DFT results

Compound & Space group & Theory & Result \\
\hline
intermetallic Rb2KAg9Au6 & P6/mmm & r²SCAN, harmonic & upper edge divided by lower edge of the lowest-frequency gap in the r2SCAN phonon spectrum (set to 1 without a gap) 1; ZPVE (r²SCAN) 17.6 meV atom⁻¹; lattice vibrational entropy (r2SCAN, T = 298 K) 853 J/(mol K) \\
Ca3CoC4 & C2/m & PBEsol+DMFT & linear specific heat coefficient γ 18.016 mJ/(mol K²) \\